r²SCAN run on Ga2SiN3 (Pmn21) finished: volume = 11.6 Å³ per atom
r²SCAN+rVV10 run on Cd₂Tl₃I₇ (Pbam) finished: band centre from the valence band top (filled shells, I 5p) = -1.70 eV
r²SCAN run on FeMn₃S₆ (R3̄) finished: site moments (Fe) = -3.42 μB, site moments (S) = -0.13 μB
r²SCAN run on La3PtSi3 (Imm2) finished: magnetic moment = 0.09 μB per atom
r²SCAN+rVV10 run on Sb₂SeS₂ (R3̄m) finished: energy above hull = 76 meV/atom, cohesive energy = 3.12 eV/atom, density = 5.07 g/cm³, formation energy with spin-orbit coupling = -0.222 eV/atom
r²SCAN run on SrGe₂P₂ (P4₂mc) finished: highest phonon frequency = 385 cm-1, highest longitudinal phonon frequency at gamma = 380 cm-1, mean phonon frequency = 194 cm-1, Debye temperature of the mean phonon frequency = 371 K, widest phonon gap = 36 cm-1, zero point energy = 36.0 meV/atom
rVV10 run on Pt₂WSe₄Te₂ (C2/m) finished: formation energy = -0.13 eV per atom
PBEsol run on GeSc2S4 (Cccm) (remark: doubtful: it relaxed to a cell whose proportions differ from the given one's by over 8%) finished: volume = 20.0 Å³ per atom